First-principles data

r²SCAN predicts that K2Mg(SeO3)2 [R-3m] has a unit cell volume (hexagonal axes, 33 atoms) of 490.1 Å³.
r²SCAN predicts that GdCo3B2 [P6/mmm] has a unit cell volume of 64.98 Å³, a number of atoms in the cell of 6 and a volume per atom of 10.83 Å³.
r²SCAN+D3(BJ) gives K2ZnSe2 [Ibam] a conventional cell volume (Z = 4) of 571.4 Å³.
r²SCAN predicts that SnSe [I4/mmm] has a unit cell volume of 235.9 Å³, a number of atoms in the cell of 8 and a volume per atom of 29.49 Å³.
r²SCAN+rVV10 gives ZrNb2O5 [R-3] a unit-cell volume (hexagonal axes) of 3238 Å³ and a number of formula units Z of 30.
MS-PBEl gives KCdTlCl6 [P312] a unit-cell volume (Z = 1) of 293.8 Å³.
GFN1-xTB (tight binding) gives B20 CoSi [P213] a cell volume V of 91.89 Å³ and a number of formula units Z of 4.
PW91 predicts that Cd2Hg2STe3 [Pm] has a cell volume of 270.7 Å³ and a number of formula units Z of 1.
rev-vdW-DF2 predicts that Nb2SeTe3 [P3m1] has a unit-cell volume (6 atoms) of 160.1 Å³.
PBEsol predicts that GaAlN2 [Pmc21] has a unit cell volume (8 atoms) of 87.44 Å³.
PBE+rVV10L predicts that TiSTe [P3m1] has a unit cell volume (3 atoms) of 69.55 Å³.
MACE-MPA-0 (machine-learned potential) predicts that Bi2RuFeO6 [C2/m] has a unit cell volume (Z = 2) of 261.4 Å³.
HSE06 gives Al4CS4 [Cmc21] a volume of the unit cell (36 atoms) of 710.1 Å³.
r²SCAN+rVV10 predicts that In2ONF [Ibca] has a unit cell volume of 1098 Å³, a number of atoms in the cell of 80 and a volume per atom of 13.73 Å³.
r²SCAN+rVV10 gives HfOSe [P213] a volume of the unit cell of 193.7 Å³ and a number of atoms in the cell of 12.
r²SCAN+rVV10 predicts that Y2GeI2 [R-3m] has a volume of the unit cell (hexagonal axes, Z = 3) of 486.9 Å³ and a volume per atom of 32.46 Å³.
r²SCAN gives Ta4Mn [I4/m] a volume of the unit cell of 165.6 Å³, a number of atoms in the cell of 10 and a volume per atom of 16.56 Å³.
r²SCAN+rVV10 gives Cs4RbTh10Ga24 [Pmma] a volume of the conventional unit cell of 2250 Å³, a number of atoms in the cell of 78 and a volume per atom of 28.85 Å³.
r²SCAN+rVV10 gives B2 YAg a unit cell volume (Z = 1) of 46.94 Å³ and a volume per atom of 23.47 Å³.
r²SCAN+rVV10 gives Zn2SnO3(CO3) [P21/m] a unit cell volume of 245.0 Å³ and a number of atoms in the cell of 20.
PBEsol predicts that NbCo4Al [F-43m] has a unit cell volume (24 atoms) of 282.6 Å³.
rev-vdW-DF2 gives WSSe [P-6m2] a cell volume V of 116.3 Å³ and a number of formula units Z of 2.
SevenNet-0 (machine-learned potential) predicts that rock-salt KBr [Fm-3m] has a unit-cell volume of 307.0 Å³, a number of formula units Z of 4 and a volume per atom of 38.38 Å³.
r²SCAN predicts that CaRh6Si3As [P-6m2] has a cell volume (11 atoms) of 161.7 Å³ and a volume per atom of 14.70 Å³.
r²SCAN+rVV10 gives GaSnSbSe5 [C2/m] a unit-cell volume of 910.7 Å³ and a number of atoms in the cell of 32.
MEAM (force field) predicts that Pt2Ni [I4/mmm] has a conventional cell volume of 81.99 Å³ and a number of formula units Z of 2.
r²SCAN predicts that NiPdCo4S8 [F-43m] has a cell volume V of 835.7 Å³ and a number of atoms in the cell of 56.
r²SCAN+U predicts that KPuVO5 [C2/c] has a cell volume (Z = 4) of 528.0 Å³.
PBEsol gives Rb2CdBr4 [I4/mmm] a unit-cell volume of 502.2 Å³ and a number of atoms in the cell of 14.
r²SCAN predicts that MnFe2Al3 [Cmmm] has a unit cell volume (Z = 2) of 157.6 Å³.
HSE06 gives Mg2GaTaO6 [R3] a cell volume V (hexagonal axes) of 311.4 Å³ and a number of formula units Z of 3.
r²SCAN predicts that Sc4OsCl5 [C2/m] has a volume of the unit cell (20 atoms) of 465.6 Å³.